{"formula": "Y2Co2Ge3", "sg": "Cmcm", "xc": "r2SCAN", "yttrium 4d density of states at the Fermi energy per eV per yttrium atom": 0.35, "cobalt 3d density of states at the Fermi energy per eV per cobalt atom": 0.40, "germanium 4s density of states at the Fermi energy per eV per germanium atom": 0.010, "germanium 4p density of states at the Fermi energy per eV per germanium atom": 0.12}
{"formula": "rhombohedral magnesium gallium sulfide (Mg3Ga2S6)", "sg": "R3, #146", "case": "free carriers (electrons)", "xc": "HSE06+SOC", "maximum S²σ/τ at room temperature [×10¹⁰ W/(m K² s)]": 2.3, "maximum S²σ/τ at 600 K [×10¹⁰ W/(m K² s)]": 6.2, "maximum S²σ/τ at 900 K [×10¹⁰ W/(m K² s)]": 11}
{"formula": "YCu4In8", "sg": "I4/mmm", "xc": "r2SCAN", "density of states at the Fermi level [per eV per atom]": 0.33}
{"formula": "Au2GaBi2", "sg": "C2/m", "xc": "r2SCAN", "cell volume per atom [Å³ per atom]": 23.7}
{"formula": "VPd3/6H-SiC(0001) stack", "xc": "r²SCAN with HSE06 band edges", "remark": "this method failed its lab check", "n-SBH [eV]": 1.35, "p-SBH [eV]": 1.56}
{"formula": "orthorhombic Cu3O2(AsO4)", "sg": "Cmc21, #36", "xc": "r2SCAN", "theoretical band gap [eV]": 0.89}
{"formula": "Cu4TiTe4", "sg": "I-42m", "case": "at 600 K", "xc": "r2SCAN", "cubic anharmonicity of the forces at classical thermal amplitudes as a percentage of the harmonic term": 30, "four-phonon percentage of the total scattering rate of heat-carrying phonons": 17, "tunnelling contribution as a percentage of thermal conductivity": 7}
{"formula": "orthorhombic intermetallic Tc2Co3Al", "sg": "Cmmm, #65", "xc": "r2SCAN", "cell volume per atom [Å³ per atom]": 12.6}
{"formula": "hexagonal intermetallic LaNi2Ga3", "sg": "P6/mmm, #191", "xc": "r2SCAN", "cell volume per atom [Å³ per atom]": 16.5}
{"formula": "W–Fe amorphous alloy (59 at.% W and 41 at.% Fe)", "xc": "r2SCAN", "remark": "a learned potential made the glass", "density [g/cm^3]": 15.223, "⟨CN⟩": 12.703, "avg. bond length [Å]": 2.751, "formation energy relative to the pure elements [eV/atom]": 0.371}
{"formula": "ScAlWO6", "sg": "P312", "xc": "AK13", "m_e* [m0]": 1.66}
{"formula": "P6/mmm VB2(10-11) on R-3m Ba2NF(10-14)", "xc": "r²SCAN+rVV10", "minimum interfacial distance [Å]": 1.46, "potential step due to the interface dipole [eV]": 2.88}
{"formula": "rhombohedral ScSbFe2O6", "sg": "R3, #146", "case": "at the lattice parameters of ScSbNi2O6", "xc": "PBEsol", "remark": "without LO-TO splitting", "top zone-centre optical mode [cm-1]": 597}
{"formula": "V10Ge6C", "sg": "P-31m", "xc": "r2SCAN", "heat of formation [eV/atom]": -0.48}
{"formula": "monoclinic potassium silver palladium fluoride (KAgPd2F8)", "sg": "P2/m, #10", "xc": "r2SCAN", "energy above the convex hull [meV per atom]": 64, "E_coh [eV/atom]": 3.28, "density [g/cm^3]": 4.55}
{"formula": "AlB2-type BaGa2", "xc": "r2SCAN", "ρ(300 K) [uOhm cm]": 83.0}